{"compound": "Ni4TeS3", "space_group": "Pm", "method": "rVV10", "conventional cell volume [Å³]": 143.7, "number of formula units Z": 1}
{"compound": "FeCsGeO4", "space_group": "P63", "method": "PBE+U", "conventional cell volume [Å³]": 264.7, "number of atoms in the cell": 14}
{"compound": "CsCl-type AgSc", "method": "PET-OMAD-S (machine-learned potential)", "conventional cell volume [Å³]": 38.62, "number of atoms in the cell": 2}
{"compound": "Mg3Hg3SSe5", "space_group": "P3m1", "method": "DFT-r2SCAN", "conventional cell volume [Å³]": 328.2, "number of formula units Z": 1}
{"compound": "AlS2", "space_group": "P-1", "method": "rev-vdW-DF2", "conventional cell volume [Å³]": 132.7, "number of formula units Z": 2}
{"compound": "PtVS4", "space_group": "P2/m", "method": "rev-vdW-DF2", "conventional cell volume (6 atoms) [Å³]": 108.4}
{"compound": "Sc4GaC2Bi", "space_group": "P-6m2", "method": "r²SCAN+rVV10", "conventional cell volume [Å³]": 142.8, "number of atoms in the cell": 8, "volume per atom [Å³]": 17.85}
{"compound": "AlWTi", "space_group": "P-6m2", "method": "DFT-PBEsol", "conventional cell volume [Å³]": 46.68, "number of atoms in the cell": 3, "volume per atom [Å³]": 15.56}
{"compound": "β-HgS", "space_group": "F-43m", "method": "DFT-PBEsol", "conventional cell volume [Å³]": 204.2, "number of formula units Z": 4}
{"compound": "VCsOCl4", "space_group": "C2", "method": "r²SCAN+rVV10", "conventional cell volume (Z = 2) [Å³]": 365.7}
{"compound": "Ga3AlTe3S", "space_group": "Cm", "method": "r²SCAN+D3(BJ)", "conventional cell volume [Å³]": 447.5, "number of atoms in the cell": 16}
{"compound": "Ti3ZrAs2", "space_group": "I4/mmm", "method": "DFT-r2SCAN", "conventional cell volume [Å³]": 404.2, "number of formula units Z": 4}
{"compound": "GeMoTe3", "space_group": "R-3", "method": "r²SCAN+rVV10", "conventional cell volume (hexagonal axes, 30 atoms) [Å³]": 875.8}
{"compound": "PbSnK4Se2Te2", "space_group": "Pm", "method": "mBEEF", "conventional cell volume [Å³]": 406.7, "number of atoms in the cell": 10, "volume per atom [Å³]": 40.67}
{"compound": "Ta2Hf2MgC2", "space_group": "P63/mmc", "method": "DFT-r2SCAN", "conventional cell volume (14 atoms) [Å³]": 222.7}
{"compound": "Mo2CuMgO8", "space_group": "P2", "method": "DFT-PBEsol", "conventional cell volume [Å³]": 128.2, "number of formula units Z": 1}
{"compound": "HgPdSc4", "space_group": "P4/mmm", "method": "r²SCAN+rVV10", "conventional cell volume [Å³]": 128.8, "number of atoms in the cell": 6}
{"compound": "NiPtFe", "space_group": "P3m1", "method": "PET-OMat-S (machine-learned potential)", "conventional cell volume [Å³]": 39.16, "number of atoms in the cell": 3, "volume per atom [Å³]": 13.05}
{"compound": "Ba2Fe2O5", "space_group": "R-3m", "method": "r²SCAN+U", "conventional cell volume (hexagonal axes, Z = 3) [Å³]": 449.8, "volume per atom [Å³]": 16.66}
{"compound": "Ge-III", "method": "PET-OMAD-S (machine-learned potential)", "conventional cell volume (12 atoms) [Å³]": 242.9}
{"compound": "W10ScY", "space_group": "C2/m", "method": "DFT-r2SCAN", "conventional cell volume [Å³]": 403.1, "number of atoms in the cell": 24}
{"compound": "RhNaS2", "space_group": "R-3m", "method": "DFT-HSE06", "conventional cell volume (hexagonal axes, Z = 3) [Å³]": 210.6}
{"compound": "C5Si3", "space_group": "Pm", "method": "DFT-r2SCAN", "conventional cell volume [Å³]": 73.68, "number of formula units Z": 1, "volume per atom [Å³]": 9.210}
{"compound": "Sb2Se2Te", "space_group": "R-3m", "method": "rev-vdW-DF2", "conventional cell volume (hexagonal axes, Z = 3) [Å³]": 432.3, "volume per atom [Å³]": 28.82}
{"compound": "PbSi3C3Sn", "space_group": "Pm", "method": "DFT-r2SCAN", "conventional cell volume [Å³]": 128.4, "number of formula units Z": 1}
{"compound": "NaCl-type CsBr", "method": "MACE-MPA-0 (machine-learned potential)", "conventional cell volume [Å³]": 395.1, "number of formula units Z": 4, "volume per atom [Å³]": 49.39}
{"compound": "Mn6Co5Ge", "space_group": "Cmmm", "method": "DFT-r2SCAN", "conventional cell volume (24 atoms) [Å³]": 290.9}
{"compound": "MgLiP", "space_group": "R-3m", "method": "PET-OMAD-S+D3(BJ) (machine-learned potential)", "conventional cell volume (hexagonal axes) [Å³]": 307.2, "number of atoms in the cell": 18, "volume per atom [Å³]": 17.06}
{"compound": "Ta3Ge4Si2", "space_group": "C222", "method": "SevenNet-l3i5 (machine-learned potential)", "conventional cell volume (18 atoms) [Å³]": 286.4}
{"compound": "Mo4Ga3Se11", "space_group": "P321", "method": "DFT-HSE06", "conventional cell volume (Z = 2) [Å³]": 906.1}
{"compound": "NiHgO2", "space_group": "P63/mmc", "method": "r²SCAN+U", "conventional cell volume (Z = 4) [Å³]": 207.0}
{"compound": "UB2O6", "space_group": "C2", "method": "r²SCAN+rVV10", "conventional cell volume [Å³]": 224.8, "number of formula units Z": 2}